Task: estimate the r2SCAN result for orthorhombic RbPb2 in Imma, no. 74.
Answer: unit-cell volume 458.2 Å³, number of formula units Z 4 and volume per atom 38.18 Å³